Computed values

[r2SCAN+rVV10 shifted to the HSE06 gap] AsBa2Li2P [P-6m2]: refractive index for 589 nm light polarised normal to the c axis = 3.46, index of refraction along c at a wavelength of 589 nm = 3.49
[hybrid DFT (HSE06)] Bi2Er9Ge2O42Pt2SiSmSn7 [C2/m] (remark: 4f levels left out): calculated VBM–CBM gap = 4.55 eV
[DFT (r2SCAN)] Si6Tc7U4 [Im-3m]: reflectivity (450 nm) = 56 %, reflectivity (550 nm) = 59 %, reflectivity (633 nm) = 58 %, reflectivity (650 nm) = 58 %
[DFT (r2SCAN)] Mo4Si3V [I4/mcm]: total magnetic moment per atom = 0.00 μB/atom
[DFT (r2SCAN)] Bi2F2O9Rb2Se3 [Cm]: energy above the ground-state hull = 0.0 meV/atom, cohesive energy of the solid = 3.78 eV atom⁻¹, mass density = 5.51 g/cc, heat of formation with spin-orbit effects included = -1.444 eV atom⁻¹
[DFT (r2SCAN)] NaSmS2 [R-3m], at 300 K: ω at 50% κph accumulation = 67 1/cm, ω at 90% κph accumulation = 126 1/cm
[DFT (r2SCAN)] NiPd2Te4 [C2/m]: reflectivity (450 nm) = 59 %, reflectivity (550 nm) = 67 %, reflectivity (633 nm) = 69 %, reflectivity (650 nm) = 70 %
[G0W0@r2SCAN] fangite (AsS4Tl3), structure relaxed with r2SCAN+rVV10: calculated VBM–CBM gap = 2.59 eV; vs measured: band gap = 1.8 eV
[DFT (r2SCAN)] cubic perovskite strontium germanate: αV/3 at 1000 K = 14.1 10⁻⁶/K, αV/3 at 1300 K = 14.2 10⁻⁶/K
[r2SCAN+D3] body-centered cubic sodium: single-crystal elastic constant C33 = 9.4 GPa, single-crystal elastic constant C44 = 6.8 GPa, single-crystal elastic constant C66 = 6.8 GPa; vs measured: C44 = 4.19 GPa (single crystal, 299 K, low reliability)
[DFT (r2SCAN)] Zn3RuO5 [Pnma]: highest magnetic moment on any atom = 1.04 μB, Js = 0.00 T, min(E_non-FM) − EFM = -110 meV per magnetic atom
[DFT (r2SCAN)] Au6BaGa2Ge2 [P-1]: per-atom electron population of the occupied Ba(5p) states = 6.0, normalized first moment of the occupied Ba 5p projected density of states about EF = -14.61 eV, per-atom electron population of the occupied Au(5d) states = 9.6, normalized first moment of the occupied Au 5d projected density of states about EF = -5.11 eV, per-atom electron population of the occupied Ga(4s) states = 1.3, normalized first moment of the occupied Ga 4s projected density of states about EF = -7.21 eV
[rev-vdW-DF2] zinc sulfide (ZnS) [Pnma]: total magnetic moment per atom = 0.00 μB/atom
[r2SCAN+U] AgF8GaNi2 [Cmmm]: mean Bader charge on silver atoms = 0.80 e, mean Bader charge on nickel atoms = 1.52 e, mean Bader charge on gallium atoms = 2.21 e, mean Bader charge on fluorine atoms = -0.76 e
[DFT (r2SCAN)] dibarium trisilicate (Ba2Si3O8) [P21/c], (100) facet, terminated by O over Ba: outward relaxation of surface O atoms relative to the slab center = -0.08 Å
[r2SCAN+rVV10] CsNO3 [Pmmn]: ΔHf = -1.14 eV atom⁻¹; vs measured: CsNO3 (P31): formation enthalpy = -118.11 kcal/mol (298 K)
[DD-RSH-CAM with spin-orbit coupling] CaCuLiS4Si [P21/c]: calculated VBM–CBM gap = 4.49 eV
[DFT (r2SCAN)] Zr2GaC [R3m]: plasma frequency = 3.90 eV, root-mean-square Fermi velocity = 5.95 ×10⁵ m/s, ρ·λ = 20.0 ×10⁻¹⁶ Ω m², minimum plasma energy ħω_p = 1.75 eV, maximum Drude plasma frequency = 4.62 eV, ρ × λ (best axis) = 14.6 ×10⁻¹⁶ Ω m²
[r2SCAN+rVV10 with HSE06 band edges] BaBiFMg [P4/nmm], Bi antisite on the F site (Bi_F): unpaired electron number in the q = +2 state = 0.00, unpaired electron number in the q = +1 state = 1, unpaired electron number in the q = 0 state = 0.00, unpaired electron number in the q = -1 state = 1
[r2SCAN+rVV10 shifted to the HSE06 gap] HfKPS5 [C2/m]: static index of refraction (electronic only) = 2.21, high-frequency dielectric constant = 4.90, real part of the complex refractive index at 589 nm = 2.33, birefringence in the long-wavelength limit = 0.141, birefringence at a wavelength of 589 nm = 0.190, Vd = 13
[DFT (r2SCAN)] GeLa2S [I41/amd], (101) facet: workfunction = 2.83 eV
[DFT (r2SCAN)] beta-copper pyroarsenate: elastic modulus c44 = 66.8 GPa, elastic modulus c55 = 52.9 GPa, elastic modulus c66 = 24.8 GPa, elastic modulus c15 = 17.1 GPa, elastic modulus c25 = 31.3 GPa, elastic modulus c35 = 53.2 GPa
[DFT (r2SCAN)] fluorite-type cobalt disilicide: intermediate principal plasma energy normalized to the largest = 1, solar-weighted absorptance of a planar surface = 42 %, visible light transmittance of a film 10 nm thick = 60 %, plasmonic figure of merit −ε′/ε″ at 633 nm = 0.00, power reflection coefficient at 633 nm = 24 %, reflectance difference between polarizations at 633 nm = 0 points
[hybrid DFT (HSE06)] SSb2Y3 [P-3m1], (10-10) facet, 7.2 Å thick film: workfunction = 3.21 eV